## Cu3Sn [Pm-3m]
r2SCAN meta-GGA results
density of states at the Fermi level with spin-orbit coupling: 0.27 per eV per atom

## NaSbF6 [Fm-3m], (100) surface, ending in F over NaSbF4, from the bulk band edges
r2SCAN meta-GGA results
surface EA: 4.3 eV

## Lu2Te4O11 [C2/c]
r2SCAN meta-GGA results
shear modulus of elasticity: 44 GPa
elastic modulus (E): 107 GPa

## SrZnSbF [P4/nmm]
r2SCAN meta-GGA results
mean vibrational wavenumber of the Sr sublattice: 115 1/cm
mean vibrational wavenumber of the Zn sublattice: 117 1/cm
mean vibrational wavenumber of the Sb sublattice: 111 1/cm
mean vibrational wavenumber of the F sublattice: 231 1/cm

## O₈PuSc₂Y [Cmmm, #65]
r2SCAN meta-GGA results
hole effective mass along the b axis: 0.57 m0
m_h* (∥ c): 2.9 m0
effective mass of holes in the a direction: 21 m0

## O₉Se₂V₂ [P2₁/c, #14]
r2SCAN meta-GGA results
net magnetization: 0.0 Bohr magnetons per atom

## Pd₈Si₂Zn [C2/m, #12]
r2SCAN meta-GGA results
EFG V_zz (Zn): 2.55 ×10²¹ V/m²
η_Q(Zn): 0.57
size of the Zn NMR quadrupolar coupling C_Q: 7.51 MHz
Zn NQR frequency ν_NQR (highest line): 2.13 MHz
EFG V_zz (Si): -0.75 ×10²¹ V/m²
η_Q(Si): 0.57

## Pt₂ScTa [Amm2, #38]
r2SCAN meta-GGA results
EFG V_zz (Sc): 4.00 ×10²¹ V/m²
η_Q(Sc): 0.41
size of the Sc NMR quadrupolar coupling C_Q: 21.3 MHz
Sc NQR frequency ν_NQR (highest line): 4.49 MHz

## NdFe4Sb12 [Im-3]
r2SCAN meta-GGA results
DOS at the Fermi level: 0.21 per eV per atom

## NaTbS2 [R-3m], (11-20) surface, 4.0 Å film
HSE06 hybrid DFT results
surface EA: 2.1 eV

## CdCl₉K₃Mg₂ [P3̄m1, #164]
r2SCAN + SOC results
band gap E_g including spin-orbit coupling (r2SCAN): 4.15 eV

## C₁₅Pr₁₂Re₅ [P6̄2m, #189]
r2SCAN meta-GGA results
shear modulus of elasticity: 62.2 GPa
elastic modulus (E): 159 GPa
negative ratio of transverse to axial strain: 0.27
mass density: 8.09 g/cm^3
bulk modulus: 117 GPa
universal anisotropy factor A_U: 0.65

## perovskite KO₃Ta
r2SCAN meta-GGA results
shear modulus of elasticity: 135 GPa
elastic modulus (E): 334 GPa
negative ratio of transverse to axial strain: 0.23
mass density: 7.01 g/cm^3
bulk modulus: 209 GPa
universal anisotropy factor A_U: 0.39
measured: shear modulus 124 GPa, Young's modulus 316 GPa, Poisson's ratio 0.27, density 7.012 g/cm³ (cubic perovskite), bulk modulus 230 GPa

## CaAg2Al [Pnma]
r2SCAN meta-GGA results
mass density: 5.58 g/cm^3
formation energy ΔE_cp relative to the most competing phases: 6 meV atom⁻¹
cohesive energy (E_coh): 3.14 eV per atom
density of states at the Fermi energy: 0.32 per eV per atom

## LaLiO₂ [P4/mmm, #123]
r2SCAN meta-GGA results
net magnetization: 0.0 Bohr magnetons per atom

## AlBa₂Ni₂ [Immm, #71]
PBEsol+DMFT results
maximum dynamically screened moment of a d shell in the paramagnetic state: 0.078 μ_B
largest instantaneous d-electron local moment: 0.909 μ_B
mass enhancement factor: 1.231

## AsGeV [I4mm, #107]
DFT (PBEsol) results
remark: without LO-TO splitting
highest-frequency Γ mode without LO–TO splitting: 253 1/cm

## Mn6GePo4 [I4/mmm], transition: Néel
HSE06 fit to orders results
molecular-field Néel point (HSE06 fit to ordered spin states): 997 K
Curie–Weiss temperature Θ_CW from a spin-model fit to HSE06 energies of magnetic orders: -1480 K
width of the magnon spectrum from mapping HSE06 energies of magnetic orders onto a spin model: 111 meV
spin-wave velocity v_sw from exchange constants fitted to magnetic orders in HSE06: 29.3 km/s

## hilgardite-1A (Ca₂B₅O₉Cl·H₂O) [P1, #1]
r2SCAN meta-GGA results
remark: signs depend on the cell's orientation
second harmonic generation (SHG) coefficient d32: 0.32 pm/V
second harmonic generation (SHG) coefficient d12: -0.29 pm/V
second harmonic generation (SHG) coefficient d14: -0.12 pm/V
second harmonic generation (SHG) coefficient d23: 0.00 pm/V

## Au₃BiO₆ [C2/m, #12]
r2SCAN meta-GGA results
energy above hull (E_hull): 0.0 meV atom⁻¹
cohesive energy (E_coh): 3.42 eV per atom
mass density: 10.2 g/cm^3
formation energy with SOC: -0.439 eV per atom

## NbV3O10 [P-4m2]
r2SCAN + SOC results
undoped conductivity σ along lattice vector a divided by scattering time τ at 900 K: 0.0013 ×10¹⁸ per Ω m s
relaxation-time-normalized electrical conductivity of the undoped crystal parallel to the c axis at 900 K: 0.00022 ×10¹⁸ per Ω m s

## rock-salt MgO(100) on top of rhombohedral GeTe(112̄0)
r2SCAN+rVV10 results
work of separation: 0.364 J/m^2
minimum distance across the interface d_min: 3.21 angstrom
interface dipole potential step ΔV: -0.0602 eV

## Mg₅Ni₄Sc₉ [P4/mmm, #123]
r2SCAN meta-GGA results
hyperbolic bandwidth: 0.00 eV
average interband ε₂ between 800 and 2500 nm: 41

## CaO₈TeZr₂ [Cmmm, #65], at 300 K
r2SCAN meta-GGA results
lattice thermal conductivity κ_L: 10 W/mK
κ_L (isotopically pure): 11 W/mK
lattice thermal conductivity including grain-boundary scattering (100 nm grains): 6.8 W/mK
phononic thermal diffusivity: 4.3 mm²/s
volumetric specific heat at constant volume: 2.44 MJ/(m³ K)
heat-capacity-weighted anharmonic phonon linewidth as a percentage of frequency: 2.8

## Ba₄Cu₂RhZn [P6̄m2, #187]
r2SCAN+rVV10 results
mean net atomic charge of Ba from Bader analysis: 0.77 e
mean net atomic charge of Rh from Bader analysis: -1.18 e
mean net atomic charge of Cu from Bader analysis: -0.64 e
mean net atomic charge of Zn from Bader analysis: -0.63 e

## BaAsN [C2/m]
r2SCAN+rVV10 results
reflectance trough wavelength: 500 nm
reflectance at the dip minimum: 19 %

## P-3m1 SiTe2(10-10) on P4mm PbTiO3(100)
r2SCAN+rVV10 with HSE06 band edges results
remark: this method failed a lab check: a barrier's change between two metals on one substrate
n-type SBH: 1.96 eV
p-type SBH: 0.90 eV

## cubic SiGe(110) deposited on cubic AlP(110)
r2SCAN+rVV10 results
remark: not checked against measurements
E_v(SiGe) - E_v(AlP): 1.50 eV

## BiGdPt [F4̄3m, #216]
r2SCAN+rVV10 results
cell volume per atom: 25 Å3/atom

## BaRuZn3 [Imma]
r2SCAN meta-GGA results
reflectance at a wavelength of 450 nm: 34 %
reflectance at a wavelength of 550 nm: 40 %
reflectance at a wavelength of 633 nm: 52 %
reflectance at a wavelength of 650 nm: 52 %

## C₄RhSc₃ [C2/m, #12], mobile holes (h⁺)
r2SCAN + SOC results
remark: The undoped crystal's own electrons and holes change the coefficient by 10 μV/K or more up to 10²¹ per cm³ at 300 K, up to 10²¹ at 600 K and up to 10²¹ at 900 K, and the second set's often at heavier doping and lower temperature too. Those values hang on the overlap, and on giving electrons and holes the same relaxation time. r2SCAN can close a real gap
Seebeck coefficient at 600 K and a carrier concentration of 1e+18 cm⁻³: 19 μV/K
Seebeck coefficient at 600 K and a carrier concentration of 1e+19 cm⁻³: 19 μV/K
Seebeck coefficient at 600 K and a carrier concentration of 1e+20 cm⁻³: 22 μV/K
Seebeck coefficient at 600 K and a carrier concentration of 1e+21 cm⁻³: 38 μV/K

## O₆RuSi₂ [P4₂/mnm, #136]
r2SCAN meta-GGA results
maximum magnetic moment on an individual atom: 1.08 μ_B
volume magnetization μ_0M: 0.00 T
energy change from FM to the most stable non-FM ordering: -20 meV per magnetic atom